Q: What does DFT (r2SCAN) give for TiNbNi2Zn2 (P-3m1, no. 164) (+2% uniaxial strain along [1-100])?
A: The lowest ω_opt(Γ) (< 0 if imaginary) is 102.8 cm⁻¹.

Q: What does Boltzmann equation in PET-OMat, on a structure that the potential relaxed and DFT didn't give for BaFeN2 (C2/c, no. 15) (temperature: 300)?
A: The average lattice thermal conductivity at 300 K from the Boltzmann transport equation with a machine-learned potential is 3.62 W/(m·K), the largest eigenvalue of the κl tensor at 300 K (MLIP + BTE) is 8.14 W/(m·K), the lowest principal lattice thermal conductivity (LTC) at 300 K from a phonon BTE calculation with a machine learning potential (MLP) is 1.13 W/(m·K), the κL,max/κL,min at 300 K (MLIP, BTE) is 7.23, the κL,avg (300 K, isotopically pure, BTE, MLIP) is 3.63 W/(m·K) and the average phonon linewidth-to-frequency ratio at 300 K from the Boltzmann transport equation with a machine-learned interatomic potential is 3.31 %.

Q: What does r2SCAN+rVV10 give for CsDyS2 (R-3m, no. 166)?
A: The principal component of the electric field gradient at the cesium site is -18.1 ×10²¹ V/m², the quadrupole asymmetry parameter for cesium is 0.00, the Cs quadrupolar coupling constant CQ (absolute value) is 1.50 MHz, the highest zero-field quadrupole resonance frequency of the Cs nuclei is 0.322 MHz, the principal component of the electric field gradient at the sulfur site is -0.24 ×10²¹ V/m² and the quadrupole asymmetry parameter for sulfur is 0.00.

Q: What does r2SCAN+rVV10 with HSE06 band edges give for a Ba-on-Ag antisite defect in BaAgSb (P63/mmc, no. 194) (in the growth that favours it most)?
A: The defect formation energy at the valence band maximum (q = +1) is 1.81 eV.

Q: What does DFT-PBEsol give for Ca2PtAuP2 (P-6m2) (+1.5% biaxial strain in the (001) plane)?
A: The density of electronic states g(E) within roughly 0.2 eV on either side of the Fermi level is 0.263 states/eV per atom, the strain-induced change in total energy is 3.068 meV/atom and the average in-plane stress (tensile positive) is 1.682 GPa.

Q: What does DFT-PBEsol give for Cs2ReFBr5 (I4mm, no. 107) (remark: not the ground state; without LO-TO splitting)?
A: The maximum zone-center phonon frequency (no LO-TO splitting) is 538 cm⁻¹.

Q: What does r2SCAN+U+rVV10 give for C3H3MnNaO6 (P213, no. 198) (remark: without LO-TO splitting)?
A: The maximum zone-center phonon frequency (no LO-TO splitting) is 2930 cm⁻¹.

Task: estimate the HSE12 result for CaAl2S4 (P-42m, no. 111) (remark: without LO-TO splitting).
Answer: maximum zone-center phonon frequency (no LO-TO splitting) 506 cm⁻¹

Q: What does DFT (r2SCAN) give for GdTbCu2O2Te2 (P4mm, no. 99)?
A: The spacing between the uppermost valence band and the next one of like spin is 0.00 eV.

Q: What does DFT-PBEsol give for TiPdNi4 (F-43m, no. 216)?
A: The density of electronic states g(E) within roughly 0.2 eV on either side of the Fermi level is 1.063 states/eV per atom.

Task: estimate the r2SCAN with HSE06 band edges result for a S-on-Te antisite defect in Cu3VTe3S (R3m, no. 160) (in the growth that favours it most).
Answer: defect formation energy E^f for a mid-gap Fermi level 0.14 eV

Q: What does r2SCAN+rVV10 give for Y3Ag3HfTe8 (R-3m)?
A: The hole effective mass mh* in the (001) plane is 0.23 m0 and the hole eff. mass (c direction) is 0.87 m0.

Task: estimate the DFT (r2SCAN) result for Pt7InBi2P2 (I4/mmm, no. 139) (remark: metallic, and in good metals electrons carry most of the heat).
Answer: B/G ratio 2.82, longitudinal wave velocity 3.96 km s⁻¹, transverse acoustic velocity 1.94 km s⁻¹, mean sound speed 2.18 km s⁻¹, Debye temperature 242 K and minimum lattice thermal conductivity κ_min 0.61 W/(m·K)

Q: What does r2SCAN+rVV10 give for MgZnSn2As4 (I-4, no. 82)?
A: The Zn quadrupolar coupling constant CQ (absolute value) is 1.33 MHz, the highest zero-field quadrupole resonance frequency of the Zn nuclei is 0.399 MHz, the principal component of the electric field gradient at the arsenic site is -19.8 ×10²¹ V/m², the quadrupole asymmetry parameter for arsenic is 0.58, the As quadrupolar coupling constant CQ (absolute value) is 149 MHz and the highest zero-field quadrupole resonance frequency of the As nuclei is 78.5 MHz.

Task: estimate the r2SCAN+U result for rhombohedral LaCrO3(10-14) surface (O-terminated, with LaCrO beneath, from the bulk band edges).
Answer: surface IP 5.46 eV

Q: What does DFT (r2SCAN) give for Ca2CuRuO6 (P21/c, no. 14)?
A: The elastic tensor component C11 is 245 GPa, the elastic tensor component C12 is 121 GPa, the elastic tensor component C13 is 116 GPa, the elastic tensor component C22 is 249 GPa, the elastic tensor component C23 is 120 GPa and the elastic tensor component C33 is 269 GPa.

Task: estimate the DFT (r2SCAN) result for Zn4GeSiS4 (R3m, no. 160).
Answer: shear modulus G 40 GPa and Young's modulus 102 GPa

Q: What does hybrid DFT (HSE06) give for Tl2TiW3O12 (R-3m, no. 166)?
A: The calculated Eg^dir is 3.94 eV, the calculated band gap with SOC is 3.74 eV and the calculated Eg^dir (with SOC) is 3.86 eV.

Q: What does r2SCAN+rVV10 give for FrMgI3 (P63/mmc, no. 194)?
A: The E_f is -1.46 eV/atom.

Task: estimate the r2SCAN with spin–orbit coupling result for electrons in LuOBr (P4/nmm).
Answer: thermoelectric power at 600 K and a carrier density of 1e+18 cm⁻³ -520 uV/K, thermoelectric power at 600 K and a carrier density of 1e+19 cm⁻³ -324 uV/K, thermoelectric power at 600 K and a carrier density of 1e+20 cm⁻³ -146 uV/K and thermoelectric power at 600 K and a carrier density of 1e+21 cm⁻³ -82 uV/K

Task: estimate the DFT (r2SCAN) result for BaSr2Hf2O7 (I4/mmm, no. 139).
Answer: static dielectric constant κ 46.3

Q: What does r2SCAN+rVV10 give for BPS4 (I222, no. 23)?
A: The principal component of the electric field gradient at the boron site is -0.068 ×10²¹ V/m², the quadrupole asymmetry parameter for boron is 0.39, the B quadrupolar coupling constant CQ (absolute value) is 0.066 MHz, the highest zero-field quadrupole resonance frequency of the B nuclei is 0.034 MHz, the principal component of the electric field gradient at the phosphorus site is -0.148 ×10²¹ V/m² and the quadrupole asymmetry parameter for phosphorus is 0.93.

Q: What does DFT (r2SCAN) give for La8Ir5Ag (I-4, no. 82)?
A: The mean atomic volume is 26.7 Å³/atom.

Q: What does r2SCAN with HSE06 band edges give for largely disordered Y3Nb/a-Al2O3, interfacial oxygen 2 nm⁻² (remark: a learned potential made the glass; doubtful)?
A: The Schottky barrier Φp is 5.229 eV.